anatase TiO2, Y_Ti–H_i complex | HSE06 | total spin moment for q = +1 1 μ_B | total spin moment for q = 0 0 μ_B
alpha-Al2O3 (R-3c), O_i–O_i complex | HSE06 (remark: O_i–O_i(-4) may not be converged) | total spin moment for q = -4 0 μ_B
zinc-blende GaAs (F-43m), O on As's site next to O on As's site | HSE06 (remark: the host may rearrange around O_As–O_As(0)) | total spin moment for q = 0 0 μ_B
hexagonal BN, N_B–V_B complex | HSE06 (remark: the host may rearrange around N_B–v_B(-3); N_B–v_B(-3) may not be converged) | total spin moment for q = -3 0 μ_B
hexagonal La2O3 (P-3m1), N on O's site next to a vacancy of O | HSE06 (remark: the host may rearrange around N_O–v_O(+8); N_O–v_O(+8) may not be converged; a level of N_O–v_O may be missing) | total spin moment for q = +8 1 μ_B
diamond-cubic Ge, Si_Ge–Sn_Ge complex | HSE06 | total spin moment for q = 0 0 μ_B
HfO2 (hafnium oxide) (Pca2_1), W_Hf | HSE06 (remark: some electrons of W_Hf(-4) may be the host's own) | total spin moment for q = -4 0 μ_B
zinc blende Si0.5Ge0.5 (F-43m), P_Si–V_Si complex, chemically ordered alloy | HSE06 (remark: P_Si–v_Si(-3) can rearrange into a lower defect; P_Si–v_Si can rearrange into a lower defect) | total spin moment for q = -3 0 μ_B
monoclinic ZrO2 (P2_1/c), Ge_Zr–Sr_Zr complex | HSE06 (remark: the host may rearrange around Ge_Zr–Sr_Zr(+1); a lower state of Ge_Zr–Sr_Zr(+1) may be missing) | total spin moment for q = +1 1 μ_B
alpha-quartz SiO2 (P3221), F on O's site next to Mg on Si's site | HSE06 | total spin moment for q = 0 1 μ_B | total spin moment for q = -1 0 μ_B
w-AlN, B_Al–Zr_Al complex | HSE06 | total spin moment for q = +2 1 μ_B | total spin moment for q = +1 0 μ_B | total spin moment for q = 0 1 μ_B | total spin moment for q = -1 2 μ_B
wurtzite GaN (P6_3mc), Sc_Ga–V_Ga complex | HSE06 (remark: Sc_Ga–v_Ga can rearrange into a lower defect; another spin is within 0.1 eV) | total spin moment for q = +1 0 μ_B | total spin moment for q = 0 3 μ_B
cubic Y2O3 (Ia-3), Si_Y–O_i complex | HSE06 | total spin moment for q = +1 0 μ_B | total spin moment for q = -1 0 μ_B | total spin moment for q = -3 0 μ_B
diamond cubic Si (Fd-3m), Ge on Si's site next to interstitial F | HSE06 | total spin moment for q = +1 0 μ_B | total spin moment for q = -1 0 μ_B
fluorite CaF2, La_Ca–Y_Ca complex | HSE06 (remark: the host may rearrange around La_Ca–Y_Ca(0)) | total spin moment for q = 0 0 μ_B
2H-WSe2 (P6_3/mmc), P_Se–V_W complex | HSE06 (remark: P_Se–v_W(+1) can rearrange into a lower defect; P_Se–v_W can rearrange into a lower defect; another spin is within 0.1 eV) | total spin moment for q = +1 0 μ_B
bixbyite In2O3 (Ia-3), Zn_In–F_i complex | HSE06 (remark: Zn_In–F_i can rearrange into a lower defect) | total spin moment for q = -1 1 μ_B | total spin moment for q = -2 0 μ_B
β-Si3N4 (P63/m), Ge on Si's site next to Ge on Si's site | HSE06 | total spin moment for q = 0 0 μ_B | total spin moment for q = -2 0 μ_B